{"formula": "Ag3Ge", "sg": "P6_3/mmc, hexagonal", "xc": "PET-MAD-S 1.6 (machine-learned potential)", "volume of the conventional unit cell (Z = 2) [Å³]": 138.7}
{"formula": "LaTiO2N", "sg": "I2_12_12_1, orthorhombic", "xc": "HSE06 hybrid DFT", "unit-cell volume (Z = 4) [Å³]": 243.0}
{"formula": "NaTi3N4", "sg": "Pmmm, orthorhombic", "xc": "r2SCAN meta-GGA", "volume of the unit cell (Z = 1) [Å³]": 78.40, "volume per atom [Å³]": 9.800}
{"formula": "CaInFeF6", "sg": "P3m1, trigonal", "xc": "r2SCAN meta-GGA", "volume of the unit cell [Å³]": 125.7, "number of atoms in the cell": 9}
{"formula": "HfGe", "sg": "F-43m", "xc": "MS2", "volume of the unit cell [Å³]": 219.5, "number of formula units Z": 4, "volume per atom [Å³]": 27.44}
{"formula": "Y2S2Te", "sg": "Immm, orthorhombic", "xc": "DFT (PBEsol)", "unit cell volume [Å³]": 291.6, "number of formula units Z": 2}
{"formula": "Li3AgF6", "sg": "R3, rhombohedral", "xc": "DFT (PBEsol)", "unit-cell volume (hexagonal axes) [Å³]": 314.1, "number of atoms in the cell": 30, "volume per atom [Å³]": 10.47}
{"formula": "Cu5AuSn2", "sg": "Amm2, orthorhombic", "xc": "revTPSS", "volume of the conventional unit cell [Å³]": 233.3, "number of atoms in the cell": 16}
{"formula": "HfTaNi2Ge4", "sg": "P4mm, tetragonal", "xc": "r2SCAN meta-GGA", "unit cell volume [Å³]": 121.8, "number of formula units Z": 1}
{"formula": "rock-salt EuTe", "sg": "Fm-3m, cubic", "xc": "r²SCANh", "unit cell volume [Å³]": 289.0, "number of formula units Z": 4, "volume per atom [Å³]": 36.12}
{"formula": "Zr3PdPt2Zn3In3", "sg": "Imm2, orthorhombic", "xc": "HSEsol", "unit cell volume [Å³]": 417.5, "number of formula units Z": 2, "volume per atom [Å³]": 17.40}
{"formula": "Nb2Ga3", "sg": "Fdd2, orthorhombic", "xc": "r2SCAN meta-GGA", "unit cell volume [Å³]": 638.0, "number of formula units Z": 8, "volume per atom [Å³]": 15.95}
{"formula": "Sn3SeTe2", "sg": "I4/mmm, tetragonal", "xc": "DFT (PBEsol)", "volume of the conventional unit cell [Å³]": 354.6, "number of atoms in the cell": 12}
{"formula": "PtPdSi2", "sg": "P2_1/m, monoclinic", "xc": "PET-MAD-S 1.6 (machine-learned potential)", "unit cell volume (8 atoms) [Å³]": 119.7, "volume per atom [Å³]": 14.96}
{"formula": "Gd3YCd12", "sg": "P-6m2, hexagonal", "xc": "r2SCAN meta-GGA", "cell volume V (Z = 1) [Å³]": 376.6, "volume per atom [Å³]": 23.54}
{"formula": "PtRh", "sg": "I4_1/amd, tetragonal", "xc": "PET-OMAD-S (machine-learned potential)", "unit cell volume [Å³]": 113.5, "number of atoms in the cell": 8}